alpha-RbN3 in I4/mcm | r2SCAN | depth of the self-trapped hole's level 1.36 eV | hole self-trapping energy 0.548 eV
ordered MgGe<sub>0.5</sub>Si<sub>0.5</sub>N<sub>2</sub> in Pmn2<sub>1</sub> | r2SCAN | depth of the self-trapped hole's level 0.80 eV | hole self-trapping energy 0.25 eV